Calculated properties

r2SCAN+rVV10 shifted to the HSE06 gap predicts that GdSiTe3 (R-3) has an ordinary index n_o at 589 nm (E ⊥ c) of 3.64 and a refractive index along the c axis at 589 nm of 3.09.
PET-OMAD-S (machine-learned potential) gives Mg4CuGa (I422) a minimum optical phonon frequency ω_min at the Γ point (imaginary modes negative) of 114.0 cm⁻¹.
r2SCAN gives IrN2 (P21/c) (at 600 K) a median mean free path of heat carriers of 110 nm, a median v_g (heat carriers) of 3.6 km/s and a thermal-conductivity-weighted median phonon lifetime of 26 ps.
AM05 gives a neutral Co vacancy in CoCuMgO4 (Imma) (28-atom cell, chemical potentials of the pure elements) (remark: doubtful: it includes the strain energy of another functional's geometry) a formation enthalpy of 5.1 eV.
r2SCAN gives TiCr3Pd12 (P4/mmm) an EFG V_zz (Ti) of -0.42 ×10²¹ V/m², an asymmetry parameter of the electric field gradient at Ti of 0.00, an absolute value of eQV_zz/h at the titanium nucleus of 2.51 MHz and a maximum titanium nuclear quadrupole resonance (NQR) frequency of 0.537 MHz.
AMSET (on r2SCAN's bands) predicts that Al5La3O12 garnet (wavelength: 165, thickness: 2000, diameter: 80, bias: 5, gap: HSE06, bands: semilocal) has an electron mobility (μ_e) in the PD of 19.9 cm²/(V s) and a hole mobility in the photodiode of 7.9 cm²/(V s).
r2SCAN+rVV10 shifted to the HSE06 gap gives AcCsS2 (R-3m) an ordinary index n_o at 589 nm (E ⊥ c) of 2.17 and a refractive index along the c axis at 589 nm of 2.09.
r2SCAN gives magnesium niobate (P2_1/c) (at a temperature of 300 K) a lattice thermal conductivity of 4.9 W/m·K, a k_L (no isotope scattering) of 4.9 W/m·K, a lattice thermal conductivity at a grain size of 100 nm of 3.7 W/m·K, a lattice component of thermal diffusivity of 1.9 mm²/s, a volumetric specific heat at constant volume of 2.56 MJ/(m³ K) and a heat-capacity-weighted anharmonic linewidth (% of frequency) of 2.6.